First-principles data

| crystal | space group | case | theory | remark | ΔEf [eV/atom] |
|---|---|---|---|---|---|
| SnGeTe2 | P21/m | - | r2SCAN+rVV10 | - | -0.1 |
| Ge₃MoN₃ | P1̄ | - | DFT (r2SCAN) | - | -0.2 |
| SnSiC2 | R3m | - | hybrid DFT (HSE06) | doubtful: it includes the strain energy of another functional's geometry | 0.9 |
| CdSe₀.₁Te₀.₉ | P6₃mc | substitutionally disordered alloy | r2SCAN+rVV10 | - | -0.5 |
| V₂AuO₆ | C2/c | - | r2SCAN+U | - | -1.7 |
| NiRhP | P4/nmm | - | DFT (r2SCAN) | - | -0.7 |
| Al₂TeSe | C2 | - | DFT-PBEsol | - | -0.3 |
| AlScBaO₄ | Imma | - | WC | doubtful: it includes the strain energy of another functional's geometry | -2.9 |
| Ga₂CuRu | P4/mmm | - | GAM | - | -0.5 |
| Ba₂HFBr₂ | P4̄m2 | - | hybrid DFT (HSE06) | doubtful: it includes the strain energy of another functional's geometry | -2.5 |
| VFr₄S₄ | P4₂/nmc | - | r2SCAN+rVV10 | - | -1.3 |
| Er2Os | Pnma | - | DFT (r2SCAN) | - | -0.3 |
| SrB₁₂Cl₁₂ | P31c | - | DFT (r2SCAN) | - | -1.0 |
| Co2Ni | Cmcm | - | DFT (r2SCAN) | - | 0.0 |
| CuY₂Mg | P4mm | - | vdW-DF | doubtful: it includes the strain energy of another functional's geometry | -0.1 |
| AlRu₄Si₃ | I4/mmm | - | DFT (r2SCAN) | - | -0.7 |